{"formula": "R-3m Sr2NI(0001) on I-42d MgGeAs2(110)", "xc": "r2SCAN+rVV10 with HSE06 band edges", "valence band discontinuity ΔE_v (positive if higher in Sr2NI) [eV]": -0.939, "conduction band discontinuity ΔE_c (positive if higher in Sr2NI) [eV]": 0.347}
{"formula": "Pnma Sr2Ge(001) on a P42/mbc SeO2(100) substrate", "xc": "r2SCAN+rVV10 with HSE06 band edges", "valence band discontinuity ΔE_v (positive if higher in Sr2Ge) [eV]": 3.64, "conduction band discontinuity ΔE_c (positive if higher in Sr2Ge) [eV]": -0.59}